Simulation summary

According to r2SCAN, Ba2SnMo2N4 (P-1) (remark: the magnetic order is undecided) has a net spin moment of 0.06 μB per atom.
At the r2SCAN+U level, RbK2Mn2F7 (I4/mmm) shows a root-mean-square displacement of rubidium along the c axis at 298 K of 0.116 angstrom, an rms vibrational amplitude of rubidium in a direction perpendicular to c at 298 K of 0.117 angstrom, a root-mean-square displacement of potassium along the c axis at 298 K of 0.109 angstrom, an rms vibrational amplitude of potassium in a direction perpendicular to c at 298 K of 0.165 angstrom, a root-mean-square displacement of manganese along the c axis at 298 K of 0.093 angstrom and an rms vibrational amplitude of manganese in a direction perpendicular to c at 298 K of 0.084 angstrom.